rVV10 gives Zr3Te4Se2 (Cm) a ΔE$_f$ of -0.99 eV/atom.
r2SCAN+rVV10 predicts that HfO$_2$-ZrO$_2$-La$_2$O$_3$ glass (40.8 mol% ZrO$_2$ and 4.7 mol% La$_2$O$_3$, balance HfO$_2$) (remark: a learned potential made the glass; this method failed its lab check; its conductivities tend to be low) has a thermal conductivity (Allen-Feldman, 600 K) of 1.00 W/(m·K).
r²SCAN gives Na2ZnO2 (P21/c) a Na root mean square displacement (1D RMSD) at 0 K of 0.065 Å, a Zn root mean square displacement (1D RMSD) at 0 K of 0.043 Å and an O root mean square displacement (1D RMSD) at 0 K of 0.061 Å.
PET-OMat-S (machine-learned potential) predicts that Ca2Pd4AgSb3 (P-4m2) has a lowest optical phonon frequency at Γ (imaginary shown as negative) of 30.68 cm-1.
r2SCAN+U gives FeSi$_3$O$_8$ (P2) a maximum local magnetic moment of 3.30 μB, a magnetisation μ$_{0M}$ of 0.00 T and an energy by which FM order is favored over the best competing order of -2 meV per magnetic atom.
r2SCAN+rVV10 gives IrTeSe (P3m1) a Se 4p electron count per atom (filled states) of 4.3 and a Se 4p-band center vs. E$_F$ (occupied states) of -3.60 eV.
PBEsol gives Th$_2$NaB$_3$N$_6$ (C2/c) a ΔE$_f$ of -1.31 eV/atom.
r2SCAN+D3(BJ)-ATM predicts that the (010) surface of CsClF2 (Pnnm) (7.6 Å film) has a surface ionization potential of 7.32 eV.
LDA gives C$_{20}$H$_{16}$ (P$\bar{1}$) (at p = 1.5 GPa) a theoretical bandgap of 2.72 eV.
r²SCAN predicts that Ni$_{63}$W$_{20}$B$_{17}$ glass (remark: a learned potential made the glass) has a vibrational specific heat (harmonic, T = 500 K) of 0.313 J/(g K) and a vibrational specific heat (harmonic, T = 600 K) of 0.318 J/(g K).
r2SCAN+rVV10 gives cubic CoSi(100) grown on rhombohedral Bi$_2$Te$_2$Se(0001) a minimum distance across the interface d$_{min}$ of 2.52 Å.
HSE06 gives SnAmCrEuO$_6$ (F$\bar{4}$3m) a theoretical single-spin-channel band gap of 3.65 eV.
SevenNet-l3i5 (machine-learned potential) predicts that AlAg$_8$ (I4/mmm) has a B$_0$ of 92 GPa.
r²SCAN gives AgSrP (P6$_3$/mmc) a ΔE$_f$ of -0.89 eV/atom.
r²SCAN predicts that Co$_4$MgP$_2$ (P4$_2$/mnm) has a Co 3d PDOS at E$_F$ (states/eV/Co atom) of 0.79 and a P 3p PDOS at E$_F$ (states/eV/P atom) of 0.26.
r2SCAN+rVV10 shifted to the HSE06 gap gives C15H18O4S (P-1) a n(0) of 1.71, an ε$_∞$ of 2.93, an optical constant n at 589 nm of 1.74, a double refraction at long wavelengths of 0.129, a birefringence value (Δn) at λ = 589 nm of 0.143 and a V$_d$ of 34.
HSE06 gives Cu$_2$CaO$_3$ (Cmmm) a near-Fermi-level density of states (DOS, window half-width ≈ 0.2 eV) of 0.236 states/eV per atom.
r2SCAN with HSE06 band edges predicts that a vacant O site (Va$_{O}$) in Sc$_2$La$_2$BaO$_7$ (P4$_2$/mnm) (Wyckoff site 8j, x = 0.3, y = 0.3, z = 0.29, optimal growth conditions for forming the defect) (remark: further charges may be stable) has a formation energy (charge +2, Fermi level at VBM) of -6.68 eV, a formation energy (charge +1, Fermi level at VBM) of -3.47 eV and a formation energy (charge 0, Fermi level at VBM) of 0.67 eV.
r²SCAN predicts that a Ba contact to CdS(10$\bar{1}$0) has an interfacial energy σ of -5.06 J m⁻².
r2SCAN shifted to the HSE06 gap gives RaAmP$_2$O$_8$ (C2/c) a theoretical onset energy in excess of the band gap E$_g$ of 0.04 eV, a coefficient of direct absorption for 589 nm light of 2.1 per μm and an ideal solar cell efficiency η (thickness L = 0.5 μm, direct absorption) of 20.5 %.
r²SCAN gives TbPdIn (P-62m) an average Bader volume of Tb of 17.7 Å³, an average Bader volume of Pd of 24.4 Å³ and an average Bader volume of In of 23.3 Å³.
r²SCAN gives Al$_3$Ga$_2$O$_8$ (C2/m) an average volume per atom of 9.7 Å³ per atom.
r²SCAN predicts that Cr$_6$MoV$_5$ (Cmmm) has a ρλ along the worst axis of 9.23 ×10⁻¹⁶ Ω m² and a degree of spin polarization of the current of -20 %.
r²SCAN gives CaCuScS3 (P21/m) an average Bader volume of Ca of 13.5 Å³, an average Bader volume of Cu of 12.1 Å³, an average Bader volume of Sc of 10.0 Å³ and an average Bader volume of S of 27.1 Å³.